1. MgTa₂O₆ (C2/m, monoclinic): DFT (r2SCAN) (remark: doubtful) reciprocal of the direction-averaged inverse hole effective mass 2.836 mₑ